Q: What does r²SCAN+rVV10 give for glassy gallium-germanium-selenium (28 at.% Ga, 28 at.% Ge and 44 at.% Se) (remark: a learned potential made the glass; this method failed its lab check; its conductivities tend to be low)?
A: The Allen-Feldman thermal conductivity (100 K) is 0.214 W/(m K), the Allen-Feldman thermal conductivity (150 K) is 0.236 W/(m K), the Allen-Feldman thermal conductivity (200 K) is 0.245 W/(m K), the Allen-Feldman thermal conductivity (250 K) is 0.250 W/(m K), the Allen-Feldman thermal conductivity (400 K) is 0.255 W/(m K) and the Allen-Feldman thermal conductivity (500 K) is 0.257 W/(m K).